{"formula": "Sr3AcMn2O8", "sg": "Amm2", "xc": "r2SCAN+U", "vibrational contribution to the entropy at 50 K [J/(mol K)]": 21, "vibrational contribution to the entropy at 100 K [J/(mol K)]": 81, "vibrational contribution to the entropy at 200 K [J/(mol K)]": 213, "vibrational contribution to the entropy at 298 K [J/(mol K)]": 321, "vibrational contribution to the entropy at 600 K [J/(mol K)]": 543, "vibrational contribution to the entropy at 1000 K [J/(mol K)]": 715}
{"formula": "MgSrBaP2", "sg": "Cmc21", "xc": "r2SCAN+rVV10", "vibrational contribution to the entropy at 50 K [J/(mol K)]": 19.0, "vibrational contribution to the entropy at 100 K [J/(mol K)]": 57.5, "vibrational contribution to the entropy at 200 K [J/(mol K)]": 122.0, "vibrational contribution to the entropy at 298 K [J/(mol K)]": 167.0, "vibrational contribution to the entropy at 600 K [J/(mol K)]": 251.0, "vibrational contribution to the entropy at 1000 K [J/(mol K)]": 314.0}
{"formula": "AlIn2P3", "sg": "I-4m2", "xc": "DFT-r2SCAN", "vibrational contribution to the entropy at 50 K [J/(mol K)]": 18.6, "vibrational contribution to the entropy at 100 K [J/(mol K)]": 53.4, "vibrational contribution to the entropy at 200 K [J/(mol K)]": 117.6, "vibrational contribution to the entropy at 298 K [J/(mol K)]": 166.8, "vibrational contribution to the entropy at 600 K [J/(mol K)]": 264.6, "vibrational contribution to the entropy at 1000 K [J/(mol K)]": 339.0}
{"formula": "IrFeMgO6", "sg": "P-31c", "xc": "r2SCAN+U", "vibrational contribution to the entropy at 50 K [J/(mol K)]": 7.2, "vibrational contribution to the entropy at 100 K [J/(mol K)]": 30.6, "vibrational contribution to the entropy at 200 K [J/(mol K)]": 93.6, "vibrational contribution to the entropy at 298 K [J/(mol K)]": 153.0, "vibrational contribution to the entropy at 600 K [J/(mol K)]": 285.3, "vibrational contribution to the entropy at 1000 K [J/(mol K)]": 394.2}
{"formula": "Sc3GaC", "sg": "Pm-3m", "xc": "DFT-r2SCAN", "vibrational contribution to the entropy at 50 K [J/(mol K)]": 9.0, "vibrational contribution to the entropy at 100 K [J/(mol K)]": 36.5, "vibrational contribution to the entropy at 200 K [J/(mol K)]": 89.5, "vibrational contribution to the entropy at 298 K [J/(mol K)]": 129.5, "vibrational contribution to the entropy at 600 K [J/(mol K)]": 209.5, "vibrational contribution to the entropy at 1000 K [J/(mol K)]": 271.5}
{"formula": "FeKCl3", "sg": "Pnma", "xc": "r2SCAN+U", "vibrational contribution to the entropy at 50 K [J/(mol K)]": 20.0, "vibrational contribution to the entropy at 100 K [J/(mol K)]": 64.5, "vibrational contribution to the entropy at 200 K [J/(mol K)]": 134.5, "vibrational contribution to the entropy at 298 K [J/(mol K)]": 180.5, "vibrational contribution to the entropy at 600 K [J/(mol K)]": 265.5, "vibrational contribution to the entropy at 1000 K [J/(mol K)]": 329.0}
{"formula": "Ca2FeN2", "sg": "C2/m", "xc": "DFT-r2SCAN", "vibrational contribution to the entropy at 50 K [J/(mol K)]": 4.5, "vibrational contribution to the entropy at 100 K [J/(mol K)]": 23.5, "vibrational contribution to the entropy at 200 K [J/(mol K)]": 68.5, "vibrational contribution to the entropy at 298 K [J/(mol K)]": 106.0, "vibrational contribution to the entropy at 600 K [J/(mol K)]": 183.5, "vibrational contribution to the entropy at 1000 K [J/(mol K)]": 245.0}
{"formula": "In2Rh4MgY", "sg": "P4/mmm", "xc": "DFT-r2SCAN", "vibrational contribution to the entropy at 50 K [J/(mol K)]": 24.0, "vibrational contribution to the entropy at 100 K [J/(mol K)]": 89.6, "vibrational contribution to the entropy at 200 K [J/(mol K)]": 199.2, "vibrational contribution to the entropy at 298 K [J/(mol K)]": 272.8, "vibrational contribution to the entropy at 600 K [J/(mol K)]": 408.8, "vibrational contribution to the entropy at 1000 K [J/(mol K)]": 509.6}
{"formula": "TeO2", "sg": "C2/c", "expt.": "TeO2 (P41212): standard entropy 16.99 cal/(mol K) (298 K)", "xc": "r2SCAN+rVV10", "vibrational contribution to the entropy at 50 K [J/(mol K)]": 8.4, "vibrational contribution to the entropy at 100 K [J/(mol K)]": 21.9, "vibrational contribution to the entropy at 200 K [J/(mol K)]": 47.1, "vibrational contribution to the entropy at 298 K [J/(mol K)]": 67.5, "vibrational contribution to the entropy at 600 K [J/(mol K)]": 112.5, "vibrational contribution to the entropy at 1000 K [J/(mol K)]": 148.8}
{"formula": "BaZr3O4F6", "sg": "Fm-3m", "xc": "DFT-r2SCAN", "vibrational contribution to the entropy at 50 K [J/(mol K)]": 14, "vibrational contribution to the entropy at 100 K [J/(mol K)]": 63, "vibrational contribution to the entropy at 200 K [J/(mol K)]": 182, "vibrational contribution to the entropy at 298 K [J/(mol K)]": 284, "vibrational contribution to the entropy at 600 K [J/(mol K)]": 501, "vibrational contribution to the entropy at 1000 K [J/(mol K)]": 672}
{"formula": "TlVO2(SO4)·3H2O", "sg": "P21", "xc": "DFT-r2SCAN", "vibrational contribution to the entropy at 50 K [J/(mol K)]": 41, "vibrational contribution to the entropy at 100 K [J/(mol K)]": 104, "vibrational contribution to the entropy at 200 K [J/(mol K)]": 214, "vibrational contribution to the entropy at 298 K [J/(mol K)]": 306, "vibrational contribution to the entropy at 600 K [J/(mol K)]": 515, "vibrational contribution to the entropy at 1000 K [J/(mol K)]": 700}
{"formula": "CuK6Si2O8", "sg": "P-1", "xc": "DFT-r2SCAN", "vibrational contribution to the entropy at 50 K [J/(mol K)]": 41, "vibrational contribution to the entropy at 100 K [J/(mol K)]": 136, "vibrational contribution to the entropy at 200 K [J/(mol K)]": 301, "vibrational contribution to the entropy at 298 K [J/(mol K)]": 425, "vibrational contribution to the entropy at 600 K [J/(mol K)]": 682, "vibrational contribution to the entropy at 1000 K [J/(mol K)]": 887}
{"formula": "LiGa(NH2)4", "sg": "P21", "xc": "r2SCAN+rVV10", "vibrational contribution to the entropy at 50 K [J/(mol K)]": 18, "vibrational contribution to the entropy at 100 K [J/(mol K)]": 52, "vibrational contribution to the entropy at 200 K [J/(mol K)]": 119, "vibrational contribution to the entropy at 298 K [J/(mol K)]": 179, "vibrational contribution to the entropy at 600 K [J/(mol K)]": 323, "vibrational contribution to the entropy at 1000 K [J/(mol K)]": 454}
{"formula": "MoV2TiO6", "sg": "R3", "xc": "r2SCAN+U", "vibrational contribution to the entropy at 50 K [J/(mol K)]": 5, "vibrational contribution to the entropy at 100 K [J/(mol K)]": 29, "vibrational contribution to the entropy at 200 K [J/(mol K)]": 101, "vibrational contribution to the entropy at 298 K [J/(mol K)]": 168, "vibrational contribution to the entropy at 600 K [J/(mol K)]": 318, "vibrational contribution to the entropy at 1000 K [J/(mol K)]": 440}
{"formula": "La2Te4SeS", "sg": "Amm2", "xc": "r2SCAN+rVV10", "vibrational contribution to the entropy at 50 K [J/(mol K)]": 49.6, "vibrational contribution to the entropy at 100 K [J/(mol K)]": 138.4, "vibrational contribution to the entropy at 200 K [J/(mol K)]": 259.2, "vibrational contribution to the entropy at 298 K [J/(mol K)]": 335.2, "vibrational contribution to the entropy at 600 K [J/(mol K)]": 472.8, "vibrational contribution to the entropy at 1000 K [J/(mol K)]": 574.4}
{"formula": "TaTl3Se4", "sg": "I-43m", "xc": "r2SCAN+rVV10", "vibrational contribution to the entropy at 50 K [J/(mol K)]": 124.8, "vibrational contribution to the entropy at 100 K [J/(mol K)]": 226.4, "vibrational contribution to the entropy at 200 K [J/(mol K)]": 348.8, "vibrational contribution to the entropy at 298 K [J/(mol K)]": 424.8, "vibrational contribution to the entropy at 600 K [J/(mol K)]": 562.4, "vibrational contribution to the entropy at 1000 K [J/(mol K)]": 664.0}